Calculated properties

r²SCAN+rVV10 predicts that triclinic Sr$_4$Bi$_{11}$ in P$\bar{1}$, triclinic has a states at Fermi level with spin-orbit coupling of 0.55 per eV per atom.
r²SCAN+rVV10 gives La5Bi4Se in Immm a states at Fermi level with spin-orbit coupling of 0.32 per eV per atom.
r2SCAN predicts that tetragonal CaScPt in P4/nmm, tetragonal has a states at Fermi level with spin-orbit coupling of 1.00 per eV per atom and a cohesive energy with spin-orbit coupling of 4.67 eV/atom.
r2SCAN gives tetragonal Y$_4$ScAu$_5$ in P4/mmm, tetragonal a states at Fermi level with spin-orbit coupling of 0.50 per eV per atom.